DFT results

compound, space group, method, result
NaAg5I6, P3m1, HSE06+D3, magnetic moment 0.00 μB per formula unit
Ca7Ge3N2, C2/m, r²SCAN, total magnetization 0.00 μB per formula unit